Formula	Space group	Functional	Remark	Result
Pb₂HfTiO₆	Pmm2	DFT-PBEsol	doubtful	unit cell volume (10 atoms) 133.1 Å³
InAsO₄	Cmcm	DFT-r2SCAN	-	unit cell volume (24 atoms) 315.9 Å³
TlSbF₆	C2/m	DFT-PBEsol	-	unit cell volume (16 atoms) 311.0 Å³
rhombohedral Al₄C₃	R3̄m	PET-OMAD-S (machine-learned potential)	-	unit cell volume (hexagonal axes, 21 atoms) 241.3 Å³; volume per atom 11.49 Å³
KPd₂H	Fd3̄m	DFT (LDA)	-	unit cell volume (32 atoms) 513.1 Å³; volume per atom 16.04 Å³
ZnTa₂O₆	P4₂/mnm	revPBE+D3	-	unit cell volume (Z = 2) 209.5 Å³; volume per atom 11.64 Å³
Ta₄PdPt₅	Amm2	vdW-DF2	-	unit cell volume 355.2 Å³; number of atoms in the cell 20; volume per atom 17.76 Å³
PtPb₄C₄Sn	P3m1	PET-OMat-S (machine-learned potential)	-	unit cell volume 202.0 Å³; number of formula units Z 1; volume per atom 20.20 Å³